Calculated properties

scandium arsenate (P2/c, no. 13) by SevenNet-l3i5+D3(BJ) (machine-learned potential) => cell volume (12 atoms) 125.4 Å³
NbVP₂ (Imm2, no. 44) by rVV10 => cell volume (8 atoms) 121.0 Å³, volume per atom 15.12 Å³
Al₄PN₃ (Pm3̄m, no. 221) by TM => cell volume 82.56 Å³, number of formula units Z 1
CsCl-type cesium auride by CHGNet 0.3.0 (machine-learned potential) => cell volume (Z = 1) 85.83 Å³